DFT results

YCu2O4 [C2/c] by r²SCAN -> density 6.12 g/cm^3, energy relative to the most stable decomposition products -49 meV atom⁻¹, atomization energy per atom 5.23 eV atom⁻¹